DFT results

* Ac(100) on a ZnAl2Se4(100) substrate: r²SCAN+rVV10 (remark: this method failed a lab check: work of separation) separation work 1.74 J/m2
* LaCu2(10-10) on a NbTe4(100) substrate: r²SCAN+rVV10 separation work 2.26 J/m2, shortest nearest-neighbor distance across the interface 2.53 Å, ΔΦ (film relative to the substrate) -2.07 eV
* LiPb(01-12) on a tetragonal MoO2(100) substrate: r²SCAN+rVV10 separation work 1.27 J/m2, shortest nearest-neighbor distance across the interface 1.82 Å, ΔΦ (film relative to the substrate) -2.39 eV
* P63/mmc V2AlC(0001) on P63/m Si3N4(0001): r²SCAN+rVV10 (remark: this method failed a lab check: work of separation) separation work 4.35 J/m2
* Fm-3m Ag(111) on F-43m BeS(110): r²SCAN+rVV10 (remark: this method failed a lab check: work of separation) separation work 0.502 J/m2
* HgCdTe2(112) [zincblende (110)] on an AgAlSe2(101) substrate: r²SCAN+rVV10 separation work 0.48 J/m2, shortest nearest-neighbor distance across the interface 2.78 Å, interface dipole (ID) -0.25 eV
* B-ended Ta2B(001) (CuAl2 structure) with a Ba(110) overlayer: r²SCAN+rVV10 ideal work of separation (W_sep) 2.14 J/m2, effective work of adhesion min(W_sep, 2γ_metal) 0.80 J/m2, Young's contact angle 0 degrees, equilibrium interfacial distance d0 2.33 Å
* P42/nmc HfO2(101) on P-3m1 CaMg2N2(0001): r²SCAN+rVV10 separation work 2.08 J/m2, shortest nearest-neighbor distance across the interface 1.88 Å, interface dipole (ID) 2.93 eV